We ran PBEsol+DMFT on MnWPtNi in Pmmm and found that its electronic heat capacity coefficient γ is 22.552 mJ/(mol K²).

We ran r2SCAN on tetragonal ScZr4 intermetallic in I4/m and found that its energy above hull is 82 meV/atom, its cohesive energy is 5.29 eV/atom, its states at Fermi level is 1.47 per eV per atom, its unenhanced Sommerfeld coefficient is 17.40 mJ/(mol K²) and its density is 5.82 g/cm³.

When Ca3Al3SbSi2O14 in P321 is calculated with r2SCAN, the isochoric heat capacity (50 K) is 51 J/(mol K), the isochoric heat capacity (100 K) is 152 J/(mol K), the isochoric heat capacity (200 K) is 299 J/(mol K), the isochoric heat capacity (298 K) is 391 J/(mol K), the isochoric heat capacity (600 K) is 508 J/(mol K) and the isochoric heat capacity (1000 K) is 547 J/(mol K).

We ran PBEsol+DMFT on cubic ordered Hf0.5Zr0.5Cr2 in F-43m and found that its electronic heat capacity coefficient γ is 4.974 mJ/(mol K²).

We ran r2SCAN on MgAg3Ga in P21/c and found that its energy above hull is 26 meV/atom, its cohesive energy is 2.71 eV/atom, its states at Fermi level is 0.27 per eV per atom, its unenhanced Sommerfeld coefficient is 3.20 mJ/(mol K²) and its density is 8.02 g/cm³.

We ran r²SCAN+rVV10 on tetragonal ordered Mg0.4Cd0.6Se in I-4m2 and found that its isochoric heat capacity (50 K) is 18.8 J/(mol K), its isochoric heat capacity (100 K) is 33.6 J/(mol K), its isochoric heat capacity (200 K) is 44.2 J/(mol K), its isochoric heat capacity (298 K) is 47.2 J/(mol K), its isochoric heat capacity (600 K) is 49.2 J/(mol K) and its isochoric heat capacity (1000 K) is 49.6 J/(mol K).

When rocksalt TiN in Fm-3m is calculated with r²SCAN, quasi-harmonic to first order, at constant pressure, with the electrons' part, if any, the heat capacity at constant pressure at 300 K by r2SCAN is 37.8 J/(mol K). Experiment gives it a heat capacity of 37.1 J/(mol K) (298.15 K).

We ran r2SCAN on tetragonal La2PdZn4Al3 intermetallic in P-4m2 and found that its energy above hull is 76 meV/atom, its cohesive energy is 3.36 eV/atom, its states at Fermi level is 0.42 per eV per atom, its unenhanced Sommerfeld coefficient is 10.0 mJ/(mol K²) and its density is 6.08 g/cm³.

We ran r2SCAN on monoclinic Fe3Ni8 intermetallic in C2/m and found that its energy above hull is 33 meV/atom, its cohesive energy is 4.75 eV/atom, its states at Fermi level is 0.81 per eV per atom, its unenhanced Sommerfeld coefficient is 21.1 mJ/(mol K²) and its density is 8.85 g/cm³.

We ran harmonic phonons (r²SCAN+U, with PBEsol+U's Born charges) on orthorhombic strontium vanadium oxide SrV2O5 in Pmmn and found that its ratio of the lowest phonon gap's upper edge to its lower (1 if there is no gap) by r2SCAN+U is 1.09, its zero-point energy by r2SCAN+U is 71.1 meV per atom, its vibrational entropy at 298 K by r2SCAN+U is 150.4 J/(mol K) and its harmonic heat capacity at 298 K by r2SCAN+U is 148.0 J/(mol K).

We ran r2SCAN on tetragonal LaAgSbH in P4/nmm and found that its energy above hull is 0.0 meV/atom, its cohesive energy is 3.72 eV/atom, its states at Fermi level is 0.01 per eV per atom, its unenhanced Sommerfeld coefficient is 0.08 mJ/(mol K²), its density is 7.55 g/cm³ and its formation energy with spin-orbit coupling is -0.799 eV/atom.

When cubic cesium protactinium oxide CsPaO3 in Pm-3m is calculated with r²SCAN, harmonic, the ratio of the lowest phonon gap's upper edge to its lower (1 if there is no gap) by r2SCAN is 1.74, the zero-point energy by r2SCAN is 43.2 meV per atom and the vibrational entropy at 298 K by r2SCAN is 140.5 J/(mol K).